r²SCAN+rVV10 run on K4PdP2S8 (P-1) finished: energy above the hull (EAH) = 0.0 meV/atom, cohesive energy = 3.65 eV/atom, ρ = 2.54 g/cc
r²SCAN run on Nb14RhGa (Cmmm) finished: reflectivity (450 nm) = 55 %, reflectivity (550 nm) = 62 %, reflectivity (633 nm) = 65 %, reflectivity (650 nm) = 66 %
r²SCAN run on Ba2ZnSbO6 (Fm-3m) finished: heat of formation = -2.16 eV/atom
HSE run on CaLa(O2)2F (Cm) finished: highest Γ-point phonon frequency without LO–TO splitting (HSE06) = 998 1/cm, Raman scattering efficiency of the strongest peak above 50 cm⁻¹ (HSE06) = 79.1 10⁻⁹ per cm and steradian, HSE06 differential Raman cross section per unit volume summed over all non-LO lines above 50 cm⁻¹ = 259.4 10⁻⁹ per cm and steradian, fraction of the total integrated Raman intensity in the strongest peak (HSE06) = 30 %
r²SCAN run on Cr5Ge3 (I4/mcm) finished: nearest-neighbour spacing d(Cr–Cr) = 2.48 Å, nearest-neighbour spacing d(Ge–Ge) = 2.48 Å, Cr–Ge nearest-neighbor distance = 2.56 Å
rMS-RPBEl run on BaPtZnGa2 (I-4m2) finished: near-Fermi-level density of states (DOS, window half-width ≈ 0.2 eV) = 0.601 states/eV per atom
r²SCAN run on LaRhAgSn2 (P4/nmm) finished: abs. cross section per particle volume (small sphere in water, 400–700 nm) = 22 μm²/μm³, abs. cross section per particle volume (small sphere in water, 700–1350 nm) = 7.8 μm²/μm³
r²SCAN run on Mg2RuAl (P6_3/mmc) finished: ρ = 4.186 g/cc, mean nearest-neighbour distance = 2.671 Å, cell length a = 4.336 Å, cell parameter along the c axis = 8.610 Å, mean bond length between the Al site and its 3 nearest neighbours = 2.503 Å
r²SCAN run on TaW4 (015) (C2/m) finished: surface energy = 3.40 J/m2
r²SCAN+rVV10 run on SrIn2NpCl8 (P2/m) finished: average atomic basin volume of strontium from Bader analysis = 18.7 Å3, average atomic basin volume of indium from Bader analysis = 23.6 Å3, average atomic basin volume of neptunium from Bader analysis = 20.3 Å3, average atomic basin volume of chlorine from Bader analysis = 29.3 Å3
r²SCAN run on Sc2Ni3IrSi4 (P-4m2), 193Ir Mössbauer spectrum finished: Ir IS vs. Ir metal = 0.52 mm/s
r²SCAN run on Sc2InS4 (310) (Fd-3m) finished: work function φ = 4.11 eV